Formula	Symmetry	Method	Real permittivity ε′ at 633 nm	Imaginary part of the dielectric constant at a wavelength of 633 nm
AgTa4Se6S2	C2/m	r2SCAN+rVV10	9.8	3.6
ZrTi2Fe	P4/mmm	DFT (r2SCAN)	-0.97	24
SrMg3Sn2	C2/m	DFT (r2SCAN)	11	27
ScMg2Sn3	Cmmm	DFT (r2SCAN)	-12	19